{"formula": "TlSiTe3", "sg": "R-3", "xc": "r²SCAN", "bulk modulus B0 [GPa]": 19}
{"formula": "Al11IrLa", "sg": "C2/m", "xc": "r²SCAN", "bulk modulus B0 [GPa]": 98}
{"formula": "Zn4Cu4Ni", "sg": "I4/mmm", "xc": "r²SCAN", "bulk modulus B0 [GPa]": 143}
{"formula": "cadmium diarsenide (CdAs2)", "sg": "Pna2_1", "xc": "r²SCAN", "bulk modulus B0 [GPa]": 50}
{"formula": "WNbS2Se2", "sg": "P-3m1", "xc": "rVV10", "bulk modulus B0 [GPa]": 54}
{"formula": "Sn3AsTe2", "sg": "P-3m1", "xc": "r²SCAN+rVV10", "bulk modulus B0 [GPa]": 55}
{"formula": "GaCdZn6Ca8", "sg": "Cmmm", "xc": "PET-OMat-S (machine-learned potential)", "bulk modulus B0 [GPa]": 32}
{"formula": "Pt3PdZr2Si4", "sg": "P-4m2", "xc": "r²SCAN", "bulk modulus B0 [GPa]": 189}
{"formula": "Ir3Se2Te4", "sg": "C2/m", "xc": "SevenNet-l3i5 (machine-learned potential)", "bulk modulus B0 [GPa]": 81}
{"formula": "Mo6Ta5Zr", "sg": "Immm", "xc": "r²SCAN", "bulk modulus B0 [GPa]": 222}
{"formula": "EuB4O7", "sg": "Pmn21", "xc": "r²SCAN", "bulk modulus B0 [GPa]": 163}
{"formula": "PtLaCaSi3", "sg": "Fmmm", "xc": "r²SCAN", "bulk modulus B0 [GPa]": 94}
{"formula": "Li5GaGe2O8", "sg": "Pc", "xc": "r²SCAN", "bulk modulus B0 [GPa]": 82}
{"formula": "Sm2Pt9Al14", "sg": "I4/mmm", "xc": "GGA-PBEsol", "bulk modulus B0 [GPa]": 137}
{"formula": "LaMgPt2Si2", "sg": "P-3m1", "xc": "r²SCAN", "bulk modulus B0 [GPa]": 126}
{"formula": "eta-uranyl oxide", "xc": "r²SCAN", "bulk modulus B0 [GPa]": 88}
{"formula": "Ca4Sr3Ba2", "sg": "C2/m", "xc": "r²SCAN", "bulk modulus B0 [GPa]": 13}
{"formula": "Al7MnGd8O24", "sg": "P-1", "xc": "r²SCAN", "bulk modulus B0 [GPa]": 200}
{"formula": "ordered LaIr2As1.5P0.5", "sg": "P-4m2", "xc": "r²SCAN", "bulk modulus B0 [GPa]": 167}
{"formula": "Sc2Ta2W3Re2", "sg": "I4/mmm", "xc": "r²SCAN", "bulk modulus B0 [GPa]": 164}
{"formula": "AlMgC", "sg": "R-3m", "xc": "r²SCAN+rVV10", "bulk modulus B0 [GPa]": 101}
{"formula": "rock-salt indium(II) selenide", "sg": "Fm-3m", "xc": "r²SCAN", "bulk modulus B0 [GPa]": 58, "measured": "bulk modulus 51.2 GPa (rock-salt, high-pressure phase, extrapolated to zero pressure, powder XRD)"}
{"formula": "C22H16CoN14S2", "sg": "P-1", "xc": "r²SCAN+rVV10", "bulk modulus B0 [GPa]": 19}
{"formula": "ordered Hf0.5Ti0.5Fe5", "sg": "C2/m", "xc": "PET-OMat-S (machine-learned potential)", "bulk modulus B0 [GPa]": 162}